First-principles data

r2SCAN predicts that a-Fe39Co31Ta10B20 (at.%) (remark: a learned potential made the glass) has a vibrational entropy at 300 K of 3.13 k_B per atom and a zero-point energy of 47.8 meV/atom. r2SCAN+rVV10 predicts that non-crystalline (GeO2)0.5(SiO2)0.5 (remark: a learned potential made the glass) has a vibrational entropy at 300 K of 2.01 k_B per atom and a zero-point energy of 92.1 meV/atom. r2SCAN+rVV10 predicts that non-crystalline B51C14N35 (at.%, density 2.341 g/cm³) (remark: a learned potential made the glass) has a vibrational entropy at 300 K of 0.833 k_B per atom and a zero-point energy of 143 meV/atom. r2SCAN+rVV10 gives non-crystalline (B2O3)0.574(SiO2)0.361(Na2O)0.066 (remark: a learned potential made the glass) a vibrational entropy at 300 K of 1.68 k_B per atom and a zero-point energy of 121 meV/atom. r2SCAN+rVV10 predicts that non-crystalline Si72H23N5 (density 2.195 g/cm³) (remark: a learned potential made the glass) has a vibrational entropy at 300 K of 1.98 k_B per atom and a zero-point energy of 98.4 meV/atom. r2SCAN gives a-Co83Zr10Ta7 (at.%) (remark: a learned potential made the glass; some cells are partly ordered) a vibrational entropy at 300 K of 3.79 k_B per atom and a zero-point energy of 33.9 meV/atom. r2SCAN gives amorphous Fe53Co31B16 (remark: a learned potential made the glass) a vibrational entropy at 300 K of 3.13 k_B per atom and a zero-point energy of 46.2 meV/atom. r2SCAN+rVV10 predicts that non-crystalline Ge31Sb36Se33 (at.%) (remark: a learned potential made the glass) has a vibrational entropy at 300 K of 5.11 k_B per atom and a zero-point energy of 24.0 meV/atom. r2SCAN+rVV10 predicts that amorphous In17Sb12Te63Se8 (remark: a learned potential made the glass) has a vibrational entropy at 300 K of 5.94 k_B per atom and a zero-point energy of 17.8 meV/atom. r2SCAN+rVV10 gives non-crystalline (Al2O3)0.724(SiO2)0.276 (remark: a learned potential made the glass) a vibrational entropy at 300 K of 1.58 k_B per atom and a zero-point energy of 93.7 meV/atom. r2SCAN+rVV10 predicts that non-crystalline (SiO2)0.689(P2O5)0.111(ZnO)0.2 (remark: a learned potential made the glass) has a vibrational entropy at 300 K of 1.90 k_B per atom and a zero-point energy of 99.5 meV/atom. r2SCAN+rVV10 gives non-crystalline (Bi2O3)0.607(Nb2O5)0.179(TiO2)0.214 (remark: a learned potential made the glass) a vibrational entropy at 300 K of 3.12 k_B per atom and a zero-point energy of 57.2 meV/atom. r2SCAN+rVV10 predicts that non-crystalline (SiO2)0.667(Al2O3)0.19(ZrO2)0.143 (remark: a learned potential made the glass) has a vibrational entropy at 300 K of 1.78 k_B per atom and a zero-point energy of 96.0 meV/atom. r2SCAN+rVV10 gives non-crystalline Si0.63Ca0.37O0.815N0.543 (remark: a learned potential made the glass) a vibrational entropy at 300 K of 1.83 k_B per atom and a zero-point energy of 92.4 meV/atom. r2SCAN+rVV10 gives non-crystalline Sn10Si5S85 (at.%) (remark: a learned potential made the glass) a vibrational entropy at 300 K of 3.85 k_B per atom and a zero-point energy of 42.8 meV/atom. r2SCAN+rVV10 predicts that non-crystalline (In2O3)0.538(ZnO)0.308(SnO2)0.154 (remark: a learned potential made the glass) has a vibrational entropy at 300 K of 2.69 k_B per atom and a zero-point energy of 60.2 meV/atom. r2SCAN+rVV10 predicts that non-crystalline (Al2O3)0.504(SiO2)0.406(ZrO2)0.09 (remark: a learned potential made the glass) has a vibrational entropy at 300 K of 1.62 k_B per atom and a zero-point energy of 93.7 meV/atom. r2SCAN+rVV10 gives non-crystalline Al0.46Ba0.2Mg0.19Si0.15O1.073N0.204 (remark: a learned potential made the glass) a vibrational entropy at 300 K of 2.06 k_B per atom and a zero-point energy of 82.3 meV/atom. r2SCAN predicts that a-Fe55Co20B25 (at.%) (remark: a learned potential made the glass) has a vibrational entropy at 300 K of 2.87 k_B per atom and a zero-point energy of 52.4 meV/atom. r2SCAN+rVV10 gives non-crystalline B78N22 (at.%, density 2.094 g/cm³) (remark: a learned potential made the glass; the alloy has partly unmixed) a vibrational entropy at 300 K of 0.921 k_B per atom and a zero-point energy of 130 meV/atom. r2SCAN+rVV10 gives non-crystalline (Ta2O5)0.84(Al2O3)0.16 (remark: a learned potential made the glass) a vibrational entropy at 300 K of 2.37 k_B per atom and a zero-point energy of 74.3 meV/atom. r2SCAN+rVV10 gives non-crystalline B75Si25 (density 2.494 g/cm³) (remark: a learned potential made the glass) a vibrational entropy at 300 K of 1.26 k_B per atom and a zero-point energy of 103 meV/atom. r2SCAN+rVV10 gives non-crystalline (B2O3)0.65(Al2O3)0.35 (remark: a learned potential made the glass) a vibrational entropy at 300 K of 1.58 k_B per atom and a zero-point energy of 117 meV/atom. r2SCAN+rVV10 gives non-crystalline Ge31Te6Se63 (at.%) (remark: a learned potential made the glass) a vibrational entropy at 300 K of 4.83 k_B per atom and a zero-point energy of 28.1 meV/atom.